Computed values

Within r²SCAN+D3(BJ)-ATM, monoclinic V2TaC2 (space group C2/c, No. 15) is found to have a density of states within about 0.2 eV of the Fermi level of 0.521 states/eV per atom.